First-principles data

We ran r²SCAN on intermetallic In4GaSn4 [P2/m, No. 10] and found that its wavelength (dip in reflectance) is 710 nm and its reflectance (dip in reflectance) is 82 %. When intermetallic BaRhZn [P-6m2, No. 187] is calculated with r²SCAN, the wavelength (dip in reflectance) is 460 nm and the reflectance (dip in reflectance) is 48 %. When Y3IrPd2Sn3 [P-62m] is calculated with r²SCAN, the wavelength (dip in reflectance) is 460 nm and the reflectance (dip in reflectance) is 42 %. We ran r²SCAN on intermetallic V5CrMn4 [P4/mmm, No. 123] and found that its wavelength (dip in reflectance) is 610 nm and its reflectance (dip in reflectance) is 47 %. When the strontium manganese gallium germanide SrMnGa2Ge [P4/mmm, No. 123] is calculated with r²SCAN, the wavelength (dip in reflectance) is 530 nm and the reflectance (dip in reflectance) is 48 %. We ran r²SCAN+rVV10 on the cesium iridium phosphide CsIrP [P4/nmm, No. 129] and found that its wavelength (dip in reflectance) is 580 nm and its reflectance (dip in reflectance) is 24 %. When the gold selenide Au2Se [P4/nmm, No. 129] is calculated with r²SCAN+rVV10, the wavelength (dip in reflectance) is 560 nm and the reflectance (dip in reflectance) is 34 %. When Hf1 P1 Te1 [Immm, No. 71] is calculated with r²SCAN, the wavelength (dip in reflectance) is 520 nm and the reflectance (dip in reflectance) is 38 %.